Computed values

triclinic GeNa2O6Os (space group #1) | r²SCAN | heat of formation: -1.60 eV atom⁻¹
tetragonal AlGa9Sc2 (space group #123) | r²SCAN | aluminum 3p occupation number per atom: 1.7 | centroid of the occupied Al 3p PDOS (E_F = 0): -5.38 eV
tetragonal HgMgTe2 (space group #115), at T = 300 K | r2SCAN+rVV10 | 50% quantile of the κ_L-weighted phonon frequency distribution: 25 cm^-1 | 90% quantile of the κ_L-weighted phonon frequency distribution: 68 cm^-1
triclinic C18H22CoN4O16 (space group #2) | r2SCAN+rVV10 | a-axis hole mass m_h,a: 21 m₀